rutile TiO2, vacancy-H pair (V(Ti)–H(i)) / HSE06 (remark: sensitive to the host's soft mode; the host may rearrange around v_Ti–H_i(+1)) / spin magnetic moment in the +1 charge state: 2 Bohr magnetons
4H-SiC (space group P63mc), Be on Si's site next to interstitial H / HSE06 / spin magnetic moment in the 0 charge state: 1 Bohr magnetons / spin magnetic moment in the -1 charge state: 0 Bohr magnetons